DFT results

According to r2SCAN+rVV10 with HSE06 band edges, Pnma SrRuO3(100) on F-43m GaN(110) (remark: this method failed a lab check: a barrier's change between two metals on one substrate) has an electron barrier of 1.71 eV and a hole barrier of 1.30 eV.
According to r²SCAN, TlGaAlP3 [P3m1] has a volume of 22.5 Å³/atom.
At the HSE06+SOC level, mobile electrons in K2NaBP2 [C2/m] shows a Seebeck coefficient at 300 K (doping 1e+18 per cm³) of -624 μV/K, a Seebeck coefficient at 300 K (doping 1e+19 per cm³) of -426 μV/K, a Seebeck coefficient at 300 K (doping 1e+20 per cm³) of -232 μV/K and a Seebeck coefficient at 300 K (doping 1e+21 per cm³) of -77 μV/K.
At the r²SCAN level, AgCu [P4/mmm] shows a lowest optical phonon at the zone centre (negative if imaginary) of 143.4 cm⁻¹.
At the r²SCAN level, C8H10K4O13 [C2] shows a powder d of 0.17 pm/V, a largest d with pump and harmonic polarised alike of 0.23 pm/V and a Miller ratio of 0.069 pm/V.
At the r²SCAN level, LiTi6C5O2 [R-3m] shows a shear modulus of 144 GPa and a Young's modulus of 352 GPa.
According to r²SCAN, IrZnIn2 [P42/mnm] (temperature: 300) has a lattice thermal conductivity in its best direction at 300 K by the Boltzmann equation in r2SCAN of 3.83 W/(m K), a mean lattice thermal conductivity with one isotope of each element at 300 K by the Boltzmann equation in r2SCAN of 3.84 W/(m K), a share of the heat-carrying phonons' scattering that is by four-phonon collisions at 300 K by the Boltzmann equation in r2SCAN of 7.4 %, a free path beyond which half of the heat is carried at 300 K by the Boltzmann equation in r2SCAN of 57.4 nm, a lattice thermal conductivity along a at 300 K by the Boltzmann equation in r2SCAN of 3.83 W/(m K) and a lattice thermal conductivity along b at 300 K by the Boltzmann equation in r2SCAN of 3.83 W/(m K).
According to r2SCAN and PBEsol+U, MgMn2Se3 [Immm] has an electronic permittivity of 8.32, an ionic permittivity of 14.7, a refractive index of 2.89, a birefringence of 0.022, a reflectance below the gap of 0.235 and an electronic polarisability of 20.5 Å³ per formula unit.
At the HSE06 level, Al incorporated on the Si site (AlSi) in melt-quenched amorphous O66.67Si33.33 (average over sites) (remark: this method missed its lab check; a learned potential made the glass; HSE06 spreads holes too much in silica) shows a vertical level above valence band (charge 0 to -1) of 3.62 eV, a vertical level below conduction band (charge 0 to -1) of 3.87 eV, a vertical level above valence band (charge -1 to 0) of 0.71 eV and a vertical level below conduction band (charge -1 to 0) of 6.78 eV.
According to r²SCAN, LaCoHf2N4 [Cmcm] has a states at the Fermi level per eV per atom of its element (La 5d) of 0.17, a states at the Fermi level per eV per atom of its element (La 4f) of 0.063, a states at the Fermi level per eV per atom of its element (Co 3d) of 0.83, a states at the Fermi level per eV per atom of its element (Hf 5d) of 0.19 and a states at the Fermi level per eV per atom of its element (N 2p) of 0.077.
According to r²SCAN, Ac2BiIrO8 [P-1] (at 600 K) has a lattice thermal conductivity (a) of 1.9 W/(m K), a lattice thermal conductivity (b) of 3.1 W/(m K) and a lattice thermal conductivity (c) of 4.1 W/(m K).
At the r²SCAN level, Zr4CoNiBi2 [Pm] shows a mean Bader basin volume (Zr) of 16.2 Å³, a mean Bader basin volume (Co) of 20.4 Å³, a mean Bader basin volume (Ni) of 20.4 Å³ and a mean Bader basin volume (Bi) of 30.7 Å³.
According to r²SCAN, the (21-30) surface of ScAlCO [P63mc] has a surface energy of 1.98 J/m2.
According to HSE06, CsSH [I4/m] has a theoretical least direct gap of 4.56 eV and a theoretical band gap with spin-orbit coupling of 4.56 eV.
According to r2SCAN+D3(BJ), a free-standing 2D crystal of LuScS2Br2 [Pmm2] (2 layers thick) has a cleavage energy of 0.23 J/m2.
According to r²SCAN, Ba2ZnSi2O7 [C2/c] (absolute temperature 300 K) has a cubic forces at classical thermal displacements percent of harmonic of 15, a four phonon percent of heat carrying phonons scattering of 7 and a tunnelling percent of conductivity of 10.
At the r2SCAN+rVV10 level, TlCaPuBr6 [P-31c] shows a net magnetic moment of 0.56 μB/atom.
At the r²SCAN level, Fe2Co [Fd-3m] (remark: doubtful) shows a volume of 12.1 Å³/atom.
According to r2SCAN+SOC, mobile holes (h⁺) in InAlSnF6 [Cm] has a Seebeck coefficient at 900 K (doping 1e+18 per cm³) of 824 μV/K, a Seebeck coefficient at 900 K (doping 1e+19 per cm³) of 626 μV/K, a Seebeck coefficient at 900 K (doping 1e+20 per cm³) of 427 μV/K and a Seebeck coefficient at 900 K (doping 1e+21 per cm³) of 225 μV/K.
According to r²SCAN, Ca2Ni3RhSn4 [P-4m2] has a nearest neighbours (Ni–Sn) of 2.51 Å, a nearest neighbours (Rh–Sn) of 2.59 Å and a nearest neighbours (Ca–Sn) of 3.30 Å.
At the rVV10 level, SO2 [P1] (at 1 GPa) shows a lowest optical phonon at the zone centre (negative if imaginary) of 64.41 cm⁻¹.
At the r²SCAN level, Sc2RuSi2 [P4/mbm] shows a unscreened plasma energy of free electrons of 3.48 eV, a least unscreened plasma energy over polarisations of 2.61 eV, a lowest plasmon of 18.07 eV, a sunlight absorbed by an opaque piece of 48 %, a daylight through a 10 nm film of 23 % and a width of hyperbolic range of 0.00 eV.
According to r²SCAN, a Ho2ZnS4(110) slab [Pnma] (2 S termination above ZnS2) (remark: 4f levels left out) has a filled surface states above valence top of 0.38 eV and a tensile surface stress averaged over directions of 0.5 N/m.
At the r²SCAN level, Cu3Au5 [Cmmm] shows a plasma frequency of 7.27 eV, a rms Fermi velocity of 10.5 ×10⁵ m/s, a resistivity times mean free path of 10.4 ×10⁻¹⁶ Ω m², a lowest plasma frequency of 7.22 eV, a highest plasma frequency of 7.35 eV and a resistivity times mean free path along best axis of 9.99 ×10⁻¹⁶ Ω m².